Calculated properties

Within PBEsol+DMFT, rhombohedral RuIr₂Co₂ (R3̄m) is found to have an electronic specific heat coefficient Cel/T of 33.300 mJ/(mol K²).

orthorhombic Co₆Al₅Ge (Cmmm) was studied in PBEsol+DMFT, where its electronic specific heat coefficient Cel/T equals 35.56 mJ/(mol K²).

Within PBEsol+DMFT, trigonal ScCo₂ZnGe₂ (P3̄m1) is found to have an electronic specific heat coefficient Cel/T of 10.614 mJ/(mol K²).

hexagonal Ta₄ZrVN₆ (P6̄) was studied in PBEsol+DMFT, where its electronic specific heat coefficient Cel/T equals 5.60 mJ/(mol K²).

cubic Co₃InN (Pm3̄m) was studied in PBEsol+DMFT, where its electronic specific heat coefficient Cel/T equals 35.755 mJ/(mol K²).

Within PBEsol+DMFT, Ti4SiC2S (P-6m2) is found to have an electronic specific heat coefficient Cel/T of 7.832 mJ/(mol K²).

cubic ReCo₂Si (Fm3̄m) (on the lattice of MnCo2Si) was studied in PBEsol+DMFT, where its electronic specific heat coefficient Cel/T equals 17.168 mJ/(mol K²).

cubic TiTaCr₄ (F4̄3m) was studied in PBEsol+DMFT, where its electronic specific heat coefficient Cel/T equals 10.224 mJ/(mol K²).

HfFe6Sn6 (P6/mmm) was studied in PBEsol+DMFT (remark: not the ground state), where its electronic specific heat coefficient Cel/T equals 334.4 mJ/(mol K²).

Ta2VSi2 (P4/mbm) was studied in PBEsol+DMFT, where its electronic specific heat coefficient Cel/T equals 10.740 mJ/(mol K²).

Within PBEsol+DMFT, orthorhombic NbPt (Pmma) (+3.6% shear strain between [010] and [001]) is found to have an electronic specific heat coefficient Cel/T of 4.126 mJ/(mol K²).

Within PBEsol+DMFT, TiCo4Al3 (I4/mmm) (at 9 GPa) is found to have an electronic specific heat coefficient Cel/T of 24.384 mJ/(mol K²).